- Rb4PdSb4 [C2/m]: r2SCAN+rVV10 total magnetic moment per formula unit 0.00 μB
- VMg2O4 [#12]: HISS (remark: another spin order may be lower) total magnetic moment 1.00 μB per formula unit
- Na3PaPu2Se6 [C2/m]: r2SCAN+rVV10 net moment 12.0 μB per formula unit
- SbO2F [#9]: r2SCAN+D4 net moment 0.00 μB/formula unit
- Ga2TiS5 [Pnma]: r2SCAN+rVV10 magnetic moment 0.00 μB per formula unit
- GaZnV5Ti [#65]: r²SCAN total magnetic moment 0.00 μB/formula unit
- NiPtCo4Fe4 [#38]: GGA-PBEsol (remark: another spin order may be lower) magnetic moment per formula unit 17.34 μB
- AgTlCs2Cl6 [#225]: r2SCAN+rVV10 net magnetic moment 0.00 μB/formula unit
- IrRh2Ni5 [I4/mmm]: GGA-PBEsol net moment 2.84 μB per formula unit
- Mg2Yb3Si3 [#63]: r²SCAN (remark: the magnetic order is undecided) magnetic moment 0.46 μB/formula unit
- ZnF2 [#227]: r²SCAN total magnetic moment per formula unit 0.00 μB
- Al5LiS8 [#51]: r²SCAN net moment 0.00 μB per formula unit
- ReMoTe4 [#187]: r2SCAN+rVV10 (remark: doubtful: the cell isn't fully relaxed; another spin order may be lower) total magnetic moment 0.80 μB/formula unit
- Mg2AgK3Cl9 [#12]: r2SCAN+rVV10 total magnetic moment 0.00 μB/formula unit
- mullite-type Ga2Fe2Bi2O9: r2SCAN+U magnetic moment per formula unit 0.00 μB
- B2 TiCo: GGA-PBE total spin moment per formula unit 0.84 μB
- Al3Co4W [#139]: r²SCAN (remark: another spin order may be lower) net magnetic moment 3.07 μB per formula unit
- LiAg7Cd4Ge4S16 [P1]: r2SCANh magnetic moment 0.00 μB/formula unit
- ZrRb2F6 [#71]: r²SCAN total spin moment 0.00 μB/formula unit
- Gd3Al2Ge2 [Cmcm]: PBE+U (remark: another spin order may be lower) total spin moment per formula unit 22.39 μB
- cubic GaP: HSE total spin moment 0.00 μB/formula unit
- Ni2PdPt3Fe2 [#25]: GGA-PBE (remark: another spin order may be lower) net moment per formula unit 9.30 μB
- Al6Sr4O13 [#217]: r²SCAN total magnetic moment per formula unit 0.00 μB
- Re3CsO6F10 [#2]: r²SCAN magnetic moment 0.00 μB/formula unit
- AlY3 [#63]: r²SCAN total spin moment 0.00 μB/formula unit
- Y2Si5 [#141]: r²SCAN total magnetic moment per formula unit 0.00 μB
- NbMnCl6 [#163]: r2SCAN+U (remark: the magnetic order is undecided) magnetic moment 6.0 μB per formula unit
- SnIn22ZnO32 [#160]: r2SCAN+rVV10 net moment 0.00 μB per formula unit
- ZnPtCoZr [#216]: HSE (remark: other calculations of this phase find no net moment) magnetic moment per formula unit 1.00 μB
- Al3NiAg2Mo2 [#99]: r²SCAN (remark: another spin order may be lower) total spin moment 1.68 μB per formula unit
- Au7Cr3 [#12]: GGA-PBEsol (remark: not the ground state) net moment 12.32 μB/formula unit
- Mo3Se4 [#166]: rVV10 (remark: not the ground state) net moment 7.96 μB/formula unit